Computed values

monoclinic In2Te5 in C2/m, No. 12 was studied in r2SCAN+rVV10, where its average Bader charge of In equals 0.80 e and its average Bader charge of Te equals -0.32 e.
cubic InNaCs2At6 in Fm-3m, No. 225 was studied in r2SCAN+rVV10, where its average Bader charge of Cs equals 0.85 e, its average Bader charge of Na equals 0.84 e, its average Bader charge of In equals 1.08 e and its average Bader charge of At equals -0.60 e.
tetragonal Al4CuRh2 in P4/mmm, No. 123 was studied in r2SCAN, where its average Bader charge of Rh equals -3.33 e, its average Bader charge of Cu equals -0.62 e and its average Bader charge of Al equals 1.82 e.
tetragonal Ga7AgCa2 in P4mm, No. 99 was studied in r2SCAN, where its average Bader charge of Ca equals 1.41 e, its average Bader charge of Ag equals -0.79 e and its average Bader charge of Ga equals -0.29 e.
trigonal CaBa2O3 in P-3m1, No. 164 was studied in r2SCAN, where its average Bader charge of Ba equals 1.46 e, its average Bader charge of Ca equals 1.56 e and its average Bader charge of O equals -1.50 e.
Within r2SCAN+rVV10, orthorhombic K2Se2S in Cmc2_1, No. 36 is found to have an average Bader charge of K of 0.80 e, an average Bader charge of Se of -0.60 e and an average Bader charge of S of -0.41 e.
rhombohedral Sc2NiBiO6 in R3, No. 146 was studied in r2SCAN+U, where its average Bader charge of Bi equals 2.11 e, its average Bader charge of Ni equals 1.35 e, its average Bader charge of Sc equals 2.10 e and its average Bader charge of O equals -1.28 e.
tetragonal Mn2PbF8 in I-42m, No. 121 was studied in r2SCAN+U, where its average Bader charge of Pb equals 1.71 e, its average Bader charge of Mn equals 2.05 e and its average Bader charge of F equals -0.73 e.